First-principles data

When NbCdI4 (C2/m) is calculated with rev-vdW-DF2, the unit cell volume is 403.6 Å³ and the number of formula units Z is 2. We ran HISS on Cr3Si-type PtMo$_3$ and found that its unit cell volume (Z = 2) is 120.9 Å³. When ZrGeO4 (I41/a) is calculated with DFT (PBE), the unit cell volume is 258.0 Å³ and the number of formula units Z is 4. When Rh$_2$LaSiP (I4mm, tetragonal) is calculated with MACE-MPA-0 (machine-learned potential), the unit cell volume is 171.9 Å³ and the number of formula units Z is 2.